{"compound": "Zn2Cd3SSe4", "space_group": "Imm2", "system": "+0.75% biaxial strain in the (001) plane", "method": "r2SCAN", "lowest optical phonon at the zone centre (negative if imaginary) [cm⁻¹]": 38.60}
{"compound": "MgZrRhAl", "space_group": "F-43m, #216", "method": "PET-OMat-S (machine-learned potential)", "lowest optical phonon at the zone centre (negative if imaginary) [cm⁻¹]": 154.6}
{"compound": "Ag3Y6Al2In", "space_group": "Immm, #71", "method": "PET-OMat-S (machine-learned potential)", "lowest optical phonon at the zone centre (negative if imaginary) [cm⁻¹]": 27.53}
{"compound": "NbRuNiAl", "space_group": "P4mm, #99", "method": "MACE-MPA-0 (machine-learned potential)", "lowest optical phonon at the zone centre (negative if imaginary) [cm⁻¹]": 107.6}
{"compound": "BaSr2NiO4", "space_group": "C2/c, #15", "system": "pressure: 7.5 GPa", "method": "MACE-MPA-0+D3(BJ) (machine-learned potential)", "lowest optical phonon at the zone centre (negative if imaginary) [cm⁻¹]": 54.95}
{"compound": "Ti4PdPt3Ge4", "space_group": "P-43m", "method": "PET-MAD-S 1.6 (machine-learned potential)", "lowest optical phonon at the zone centre (negative if imaginary) [cm⁻¹]": 102.7}
{"compound": "PbGe3", "space_group": "Cmcm, #63", "method": "PBEsol", "remark": "metallic, and in good metals electrons carry most of the heat; the lattice part leaves out scattering by electrons, so may be too high", "lowest optical phonon at the zone centre (negative if imaginary) [cm⁻¹]": 29.87, "mean lattice thermal conductivity at 300 K [W/(m K)]": 10.91, "mean lattice thermal conductivity at 300 K with a single isotope of each element [W/(m K)]": 11.15}
{"compound": "B2NP", "space_group": "P3m1", "system": "+1% biaxial strain in the (10-10) plane", "method": "HSE06", "lowest optical phonon at the zone centre (negative if imaginary) [cm⁻¹]": 292.7}
{"compound": "NbRh", "space_group": "P2/m", "system": "at 3 GPa", "method": "PBEsol", "lowest optical phonon at the zone centre (negative if imaginary) [cm⁻¹]": 84.31}
{"compound": "wurtzite indium mononitride", "method": "AM05", "remark": "doubtful: the result may have an error that comes from the set-up or the analysis", "lowest optical phonon at the zone centre (negative if imaginary) [cm⁻¹]": 84.45}
{"compound": "HfZr2C3", "space_group": "P3m1", "system": "-0.8% biaxial strain in the (0001) plane", "method": "HSE06", "lowest optical phonon at the zone centre (negative if imaginary) [cm⁻¹]": 72.02}
{"compound": "Ti2Pt2S3Se5", "space_group": "Pm", "system": "+2.25% uniaxial strain along [001], other dimensions held", "method": "rVV10", "lowest optical phonon at the zone centre (negative if imaginary) [cm⁻¹]": -83.43}